Calculated properties

r2SCAN gives trigonal FeCuC (P3m1, trigonal) a unit cell volume (Z = 6) of 194.8 Å³. HSE06 gives NbCr7 (C2/m) a unit cell volume (Z = 2) of 191.2 Å³. LDA predicts that cubic Li4AlGa3C4 (P-43m, cubic) has a unit cell volume of 115.0 Å³ and a number of formula units Z of 1. PBE predicts that orthorhombic Mg3SSeTe (Imm2, orthorhombic) has a unit cell volume (12 atoms) of 340.3 Å³. PBE predicts that rhombohedral TiBiFe2O6 (R3, rhombohedral) has a unit cell volume (hexagonal axes, 30 atoms) of 353.8 Å³. r2SCAN gives tetragonal SrLa5In4 (P4/mmm, tetragonal) a unit cell volume (Z = 1) of 345.3 Å³ and a volume per atom of 34.53 Å³. r2SCAN+U predicts that rhombohedral LaFe(BO3)2 (R-3, rhombohedral) has a unit cell volume (hexagonal axes) of 337.8 Å³ and a number of formula units Z of 3. r2SCAN predicts that cubic Zr2ReNi (Fm-3m, cubic) has a unit cell volume of 275.8 Å³, a number of formula units Z of 4 and a volume per atom of 17.24 Å³.